First-principles data

crystal, space group, system, method, remark, result
Er5Mg24, I-43m, -, r2SCAN, -, volume 24.1 Å³/atom
Ag3Cu3Sn2, P2_1/m, periodic 2/2 multilayer, BEEF-vdW, doubtful: it includes the strain energy of another functional's geometry, energy of formation 0.06 eV/atom
Sn5S6, C2/m, (100) surface, r²SCAN+rVV10, -, surface ionization energy 5.43 eV
CrFe2O12P3, R-3c, -, r²SCAN+U, -, mean electron mass 5.90 m_e
CdIn2Sn, P4/mmm, -, r2SCAN, -, energy of formation 0.09 eV/atom
NiPd2Zn9, P-1, -, r2SCAN, -, states at the Fermi level per eV per atom of its element (Ni 3d) 0.54; states at the Fermi level per eV per atom of its element (Pd 4d) 0.16; states at the Fermi level per eV per atom of its element (Zn 3d) 0.006
AlI6In2Rb, R3, -, HISS, -, calculated smallest direct gap 2.952 eV
C8H6N6NiZn, C2/c, -, r²SCAN+rVV10, -, bulk modulus 20 GPa
AlPS2Se2, P1, -, r²SCAN+rVV10, -, elastic constant (C11) 49.5 GPa; elastic constant (C12) 3.7 GPa; elastic constant (C13) 27.2 GPa; elastic constant (C22) 48.8 GPa; elastic constant (C23) 27.5 GPa; elastic constant (C33) 45.4 GPa
Fe3Pd2Pt, Cmmm, -, r2SCAN, "metallic, and in good metals electrons carry most of the heat", bulk over shear modulus 2.42; longitudinal sound speed 5.07 km/s; transverse sound speed 2.62 km/s; mean sound speed 2.93 km/s; Debye temperature 364 K; minimum lattice thermal conductivity 1.0 W/(m K)
Au2BaZn2, I4/mmm, -, r2SCAN, -, width of hyperbolic range 0.00 eV; mean interband ε2 from 800 to 2500 nm 28
MgCoO2, P3m1, -, r²SCAN+U, -, shear modulus 41 GPa; Young's modulus 111 GPa
Tl2ZrI2Br4, C2/m, -, HSE06, -, calculated least direct gap 3.11 eV; calculated band gap with spin-orbit coupling 2.90 eV; calculated least direct gap with spin-orbit coupling 2.98 eV
Au4Sc3Zn2, C2/m, -, r2SCAN, -, absorption of a small sphere in water (400 to 700 nm) 19 μm²/μm³; absorption of a small sphere in water (700 to 1350 nm) 6.2 μm²/μm³
CoLaN3, C2/m, -, r2SCAN, -, field gradient Vzz (La) -10.3 ×10²¹ V/m²; field gradient's asymmetry (La) 0.41; quadrupole coupling size (La) 51.4 MHz; highest NQR line (La) 10.8 MHz; field gradient Vzz (Co) 2.90 ×10²¹ V/m²; field gradient's asymmetry (Co) 0.02
Bi2MgO6Zr, R3, -, r2SCAN, -, calculated band gap 3.55 eV
BiGeO6Sb, P-31c, -, r2SCAN, -, nearest neighbours (Ge–O) 1.90 Å; nearest neighbours (Sb–O) 1.98 Å; nearest neighbours (Bi–O) 2.39 Å
ordered Ga0.25Al0.75N, Pm, at 300 kelvin, r2SCAN, -, median free path (heat carriers) 520 nm; median speed (heat carriers) 5.2 km/s; median lifetime (heat carriers) 92 ps
GeMn2Ni3, R-3m, -, r2SCAN, -, elastic constant (C11) 261 GPa; elastic constant (C12) 79.0 GPa; elastic constant (C13) 99.4 GPa; elastic constant (C33) 326 GPa; elastic constant (C44) 85.2 GPa; elastic constant (C14) 13.0 GPa
As4Cd2GeSn, I-42m, -, PBEsol, -, energy of formation -0.03 eV/atom
Ge2ON2(110) deposited on LaN(100), -, -, r²SCAN+rVV10, -, work of separation 2.49 J/m²; shortest distance across 1.88 Å; interface dipole 2.58 eV
ZrTi3Si3Ge, Pm, -, HSE06, -, calculated band gap 0.00 eV
In4Ti2Zr, I4/mmm, -, r2SCAN, -, volume 20.8 Å³/atom
half-Heusler AuSnY, -, -, r2SCAN, -, mean on site force constant (Y) 131 N/m; mean on site force constant (Au) 110 N/m; mean on site force constant (Sn) 111 N/m